{"formula": "NaHf2O3(BO3)", "sg": "Pc, No. 7", "xc": "r2SCAN meta-GGA", "total spin moment per formula unit [μB]": 0.00}